Calculated properties

hexagonal Fe3Ge, Al_Fe, 1 in 18
functional: r²SCAN
N(E) within ~0.4 eV of EF: 0.566 states/eV per atom
degree of spin polarisation around EF: -24.27 %
net spin magnetization integrated over the cell: 40.33 μB
highest spin moment of any atom: 2.560 μB